Computed values

According to DFT (PBEsol), Mg2CdHgZnS5 (space group Cm) has a lowest ω_opt(Γ) (< 0 if imaginary) of 32.65 cm^-1, an average high-frequency dielectric constant of 5.782 and a n∞ (orientational average) of 2.405.
At the DFT (r2SCAN) level, NbPd2Zn (space group P4/mmm, no. 123) shows a formation enthalpy of -0.46 eV atom⁻¹.
At the DFT (r2SCAN) level, NiPt2Zn3 (space group P4/mmm, no. 123) shows a shear modulus G of 69.5 GPa, a Young's modulus E of 186 GPa, a Poisson's ratio ν of 0.34, a crystal density of 13.4 g/cm³, a bulk modulus (K) of 187 GPa and a universal anisotropy factor AU of 1.4.
According to DFT (r2SCAN), Ca2Ga3Ir4Mg (space group P-4m2, no. 115) has a principal component of the electric field gradient at the calcium site of 0.34 ×10²¹ V/m², an asymmetry parameter η of the Ca EFG tensor of 0.35, a modulus of the calcium nuclear quadrupole coupling e²Qq/h of 0.339 MHz, a max. NQR freq. (Ca) of 0.072 MHz, a principal component of the electric field gradient at the magnesium site of 0.08 ×10²¹ V/m² and an asymmetry parameter η of the Mg EFG tensor of 0.00.
At the DFT (r2SCAN) level, Be2F8K3Na (space group P-3m1, no. 164) shows an E_above_hull of 0.0 meV atom⁻¹, an atomisation energy per atom of 4.61 eV atom⁻¹ and a crystal density of 2.68 g/cm³.
At the r2SCAN+rVV10 level, CrITe (space group P3m1, no. 156) shows an effective valence band density of states (300 K) of 4.5e+19 cm^-3, a splitting between the top valence band and the next same-spin band of 0.35 eV and an energy separation between the spin-up and spin-down valence-band maxima of 0.16 eV.
At the r2SCAN+rVV10 level, AsTe2Ti2 (space group R-3m, no. 166) shows a real part of the dielectric function at 633 nm of 7.9 and an absorptive part ε2 of the complex permittivity for 633 nm light of 15.
At the r2SCAN+rVV10 level, BCs2KP2 (space group C2/m, no. 12) shows an rms displacement of Cs along the a axis at 298 K of 0.208 Å, an rms vibrational amplitude of Cs in the b direction at 298 K of 0.167 Å, a root-mean-square displacement of cesium along the c axis at 298 K of 0.182 Å, an rms displacement of K along the a axis at 298 K of 0.204 Å, an rms vibrational amplitude of K in the b direction at 298 K of 0.179 Å and a root-mean-square displacement of potassium along the c axis at 298 K of 0.206 Å.
According to DFT (r2SCAN), CuPd4Si3Sr2 (space group P-4m2, no. 115) has a principal component of the electric field gradient at the strontium site of -1.37 ×10²¹ V/m², an asymmetry parameter η of the Sr EFG tensor of 0.44, a modulus of the strontium nuclear quadrupole coupling e²Qq/h of 10.1 MHz, a max. NQR freq. (Sr) of 1.66 MHz, a principal component of the electric field gradient at the copper site of 2.30 ×10²¹ V/m² and an asymmetry parameter η of the Cu EFG tensor of 0.00.
At the DFT (r2SCAN) level, B2CrFe (space group Pmc21, no. 26) shows a product of resistivity and electron mean free path along the least favourable axis of 20.8 ×10⁻¹⁶ Ω m² and a current spin polarisation P of -32 %.
At the r2SCAN+rVV10 level, C15H8Br2O3 (space group P-1, no. 2) shows a hole eff. mass (12° from ab-plane normal) of 2.9 mₑ, a valence-band hole effective mass at an angle of 24° to the reciprocal axis a* of 6.7 mₑ and a hole effective mass at 19° from the b axis of 34 mₑ.
At the DFT (r2SCAN) level, NbNi15Si4 (space group P4/mmm, no. 123) shows a L* of 84, a CIE a* of 0.00, a b* value of 6 and a chroma in the CIE L*a*b* colour space of 6.
At the hybrid DFT (HSE06) level, Cu3Au-type CdPt3 (under biaxial strain of -1.6% in the (001) plane) shows a lowest ω_opt(Γ) (< 0 if imaginary) of 112.6 cm^-1.
According to DFT (r2SCAN), the (101) surface of ZrAl3-type Pd3In (space group I4/mmm) (ending in half a plane of Pd over Pd, Pd and In) has a WF of 4.59 eV.
According to r2SCAN+rVV10, BaMgSi3 (space group I-4m2) has an electronic density of states near the Fermi level (within about 0.2 eV) of 0.294 states/eV per atom.
At the r2SCAN+rVV10 level, CsAgCl4 (space group C2/c) shows a principal component of the electric field gradient at the cesium site of 3.02 ×10²¹ V/m², an asymmetry parameter η of the Cs EFG tensor of 0.07, a modulus of the cesium nuclear quadrupole coupling e²Qq/h of 0.250 MHz, a max. NQR freq. (Cs) of 0.054 MHz, a principal component of the electric field gradient at the silver site of -8.25 ×10²¹ V/m² and an asymmetry parameter η of the Ag EFG tensor of 0.11.
According to r2SCAN+rVV10, GeS3Se (space group Cmcm, no. 63) has a crystal density of 3.15 g/cm³, an energy above the convex hull of competing phases of 83 meV atom⁻¹ and an atomisation energy per atom of 3.36 eV atom⁻¹.
At the hybrid DFT (HSE06) level, Cd3MgTe4 (space group Pmm2, no. 25) shows a crystal density of 5.186 g/cm³ and a mean nearest-neighbour distance of 2.818 Å.
At the DFT (r2SCAN) level, the (100) surface plane of Ge53Pb (space group F-43m, no. 216) shows a surface formation energy of 1.14 J/m2.
At the G0W0+BSE level, GeCO4 (space group I-4) shows a binding energy of the lowest zero-momentum exciton of 1.643 eV, an energy of the first bright exciton of 7.545 eV, a strong optical absorption onset E_onset at 10 μm⁻¹ of 7.423 eV, a reflectivity at 589 nm of 6.878 %, a n(589 nm) of 1.711 and a n(193 nm) of 1.990.
At the DFT (r2SCAN) level, F4IrO2Rb2 (space group C2/m, no. 12) shows a magnetization M of 0.00 μB/atom.
At the r2SCAN+U level, NiO6P2 (space group C2/c, no. 15) shows a minimum phosphorus–oxygen bond distance d_min of 1.46 Å and a minimum nickel–oxygen bond distance d_min of 2.00 Å.
At the dielectric-dependent PBE0 level, GaN covered by amorphous Si0.9P0.1O1.76N0.2 (remark: a learned potential made the glass) shows a calculated insulator bandgap Eg of 8.492 eV.
At the r2SCAN with HSE06 band edges level, the point defect N_O in Ba4O10PtTi2 (space group Cmce, no. 64) (16g site at (0.23, 0.11, 0.96)) shows an emission FWHM at room temperature for electron capture in charge state 0 of 0.60 eV.
At the DFT (r2SCAN) level, BiPdSbO6 (space group P312) shows a NLO coefficient d_powder of 17.5 pm/V, a d_max for E(2ω) ∥ E(ω) of 25.4 pm/V and a Miller's ratio of 0.086 pm/V.
At the DFT (r2SCAN) level, Na3VO4·3H2O (space group R3, no. 146) shows a volume per atom of 9.3 Å³ per atom.
According to DFT (r2SCAN), Al3Ir4Mg (space group P4/mmm, no. 123) has an Ir 5d contribution to N(EF) in states per eV per Ir atom of 0.15 and an Al 3p contribution to N(EF) in states per eV per Al atom of 0.085.
According to r2SCAN+rVV10 with HSE06 band edges, Mg on Nd's site in KNdS2 (space group R-3m) (in the growth that favours it most) (remark: further charges may be stable) has an energy of formation for net charge +1 with the electron chemical potential at the VBM of 0.73 eV, an energy of formation for net charge 0 with the electron chemical potential at the VBM of 1.41 eV and an energy of formation for net charge -1 with the electron chemical potential at the VBM of 2.15 eV.
According to HSE06 with r2SCAN's spin-orbit shift, ZrSeS on PdS2 has a calculated energy gap of PdS2 of 2.21 eV and a calculated energy gap of ZrSeS of 1.38 eV.
At the DFT (r2SCAN) level, In3SnSr2Zn4 (space group P-4m2, no. 115) shows a real part of the dielectric function at 633 nm of -4.4 and an absorptive part ε2 of the complex permittivity for 633 nm light of 21.
According to hybrid DFT (HSE06), the point defect Al_Sn in alpha-BaO8P2Sn (remark: further charges may be stable) has a transition level ε(+1/0) measured from the VBM of 0.71 eV, a transition level ε(+1/0) measured down from the CBM of 5.23 eV, a transition level ε(0/−1) measured from the VBM of 0.76 eV and a transition level ε(0/−1) measured down from the CBM of 5.19 eV.
According to hybrid DFT (HSE06), the point defect Cl_N in a-Si0.4N0.4O0.2 (site average) (remark: this method missed its lab check in oxides; a learned potential made the glass; only 1 of 6 sites gave a value) has a vertical charge transition level above the VBM, charge +2 to +1 of 4.04 eV and a vertical CTL (+2 → +1) depth from the CBM of 1.09 eV.